First-principles data

compound & symmetry & theory & r2SCAN electronic dielectric constant \\
\hline
CaTiSiO5 & C2/c & DFT (r2SCAN) & 4.12 \\
Ra₃Pb₆Te₂Se₇ & #162 & DFT (r2SCAN) & 10.12 \\